First-principles data

r2SCAN predicts that body-centered cubic Li has a cell volume of 42.05 Å³, a number of atoms in the cell of 2 and a volume per atom of 21.02 Å³.